DFT results

1. EuAcMg2 (space group P4/mmm): r²SCAN conventional cell volume 136.8 Å³, number of atoms in the cell 4, volume per atom 34.21 Å³